{"formula": "amorphous Zr67W28Ir5", "xc": "r²SCAN", "remark": "a learned potential made the glass; some cells are partly ordered", "DC electrical resistivity at 300 K in the Kubo–Greenwood formalism [micro-ohm cm]": 153}
{"formula": "glassy WSi (atomic ratio W:Si = 68:32)", "xc": "r²SCAN", "remark": "a learned potential made the glass", "DC electrical resistivity at 300 K in the Kubo–Greenwood formalism [micro-ohm cm]": 169}